DFT results

| compound | symmetry | expt. | functional | remark | result |
|---|---|---|---|---|---|
| non-crystalline Sb–Se–S (37 at.% Sb, 28 at.% Se and 35 at.% S) | - | - | r²SCAN+rVV10 | - | density 4.589 g/cm³; mean bond length 2.555 Å; formation energy -0.169 eV/atom |
| FeWN2 | P63/mmc | - | r²SCAN | - | density 11.32 g/cm³; energy above competing phases -10 meV/atom; cohesive energy 5.96 eV/atom |
| AlInS4Sr | P4/nbm, #125 | - | HSE | - | density 3.316 g/cm³; mean distance to the nearest neighbour 2.422 Å; lattice constant a 7.529 Å; lattice constant c 6.320 Å; mean distance from the In site to its 4 nearest neighbours 2.477 Å |
| amorphous Cu34Zr23P22Fe21 | - | - | r²SCAN | a learned potential made the glass | density 6.993 g/cm³; formation energy -0.390 eV/atom |
| fluorite-type F2Pb | - | density 7.76 g/cm³ (fluorite, single crystal, 298 K, X-ray density); F2Pb (PbCl2 type, Pnma): cohesive energy 244.2 kcal/mol | r²SCAN | - | density 7.84 g/cm³; energy above competing phases -196 meV/atom; cohesive energy 4.08 eV/atom |
| O1-CoO2 | - | - | r²SCAN+U | - | density 4.80 g/cm³ |
| Gd3NbO7 | Ama2, #40 | - | r²SCAN | - | density 7.44 g/cm³; energy above competing phases -4 meV/atom; cohesive energy 7.05 eV/atom |
| O6SiW2 | Pnma, #62 | - | r²SCAN+U | - | density 7.79 g/cm³; energy above competing phases 111 meV/atom |